Simulation summary

When tetragonal VO2 (space group I4/m, #87) (at 300 K) is calculated with r2SCAN+U, the third-order anharmonic force in classically sampled thermal configurations as a percent of the harmonic force is 15, the four-phonon share of heat-carrying phonon scattering in per cent is 6 and the percentage of κ_lat carried by phonon coherences is 3.
When cubic Cr2MnSe2S2 (space group F-43m, #216) (at 300 K) is calculated with r²SCAN, the third-order anharmonic force in classically sampled thermal configurations as a percent of the harmonic force is 17, the four-phonon share of heat-carrying phonon scattering in per cent is 4 and the percentage of κ_lat carried by phonon coherences is 2.
We ran r²SCAN on monoclinic BeMgSe2 (space group Cm, #8) (at 300 K) and found that its third-order anharmonic force in classically sampled thermal configurations as a percent of the harmonic force is 19, its four-phonon share of heat-carrying phonon scattering in per cent is 8 and its percentage of κ_lat carried by phonon coherences is 0.00.
We ran r²SCAN on HgZn2O3 (space group Fdd2) (at 300 K) and found that its third-order anharmonic force in classically sampled thermal configurations as a percent of the harmonic force is 24, its four-phonon share of heat-carrying phonon scattering in per cent is 22 and its percentage of κ_lat carried by phonon coherences is 23.
We ran r²SCAN on triclinic TaCa4N4 (space group P-1, #2) (at 600 K) and found that its third-order anharmonic force in classically sampled thermal configurations as a percent of the harmonic force is 22, its four-phonon share of heat-carrying phonon scattering in per cent is 8 and its percentage of κ_lat carried by phonon coherences is 19.
We ran r²SCAN on orthorhombic CaScO4B (space group Pnma, #62) (at 300 K) and found that its third-order anharmonic force in classically sampled thermal configurations as a percent of the harmonic force is 14, its four-phonon share of heat-carrying phonon scattering in per cent is 14 and its percentage of κ_lat carried by phonon coherences is 22.
When triclinic ZnKB3O6 (space group P-1, #2) (at 300 K) is calculated with r²SCAN, the third-order anharmonic force in classically sampled thermal configurations as a percent of the harmonic force is 13.
When hexagonal SnCuLa3Se7 (space group P63, #173) (at 300 K) is calculated with r2SCAN+rVV10, the third-order anharmonic force in classically sampled thermal configurations as a percent of the harmonic force is 19, the four-phonon share of heat-carrying phonon scattering in per cent is 5 and the percentage of κ_lat carried by phonon coherences is 13.
When triclinic CoEr6Br10 (space group P-1, #2) (at 600 K) is calculated with r2SCAN+rVV10, the third-order anharmonic force in classically sampled thermal configurations as a percent of the harmonic force is 28, the four-phonon share of heat-carrying phonon scattering in per cent is 16 and the percentage of κ_lat carried by phonon coherences is 24.
We ran r²SCAN on rhombohedral RhGaSr3O6 (space group R-3c, #167) (at 300 K) and found that its third-order anharmonic force in classically sampled thermal configurations as a percent of the harmonic force is 15, its four-phonon share of heat-carrying phonon scattering in per cent is 9 and its percentage of κ_lat carried by phonon coherences is 21.
When MgO (space group P63/mmc) (at 600 K) is calculated with r²SCAN, the third-order anharmonic force in classically sampled thermal configurations as a percent of the harmonic force is 17, the four-phonon share of heat-carrying phonon scattering in per cent is 21 and the percentage of κ_lat carried by phonon coherences is 14.
When monoclinic Cu2Li2TeO6 (space group C2/m, #12) (at 300 K) is calculated with r²SCAN, the third-order anharmonic force in classically sampled thermal configurations as a percent of the harmonic force is 15, the four-phonon share of heat-carrying phonon scattering in per cent is 14 and the percentage of κ_lat carried by phonon coherences is 7.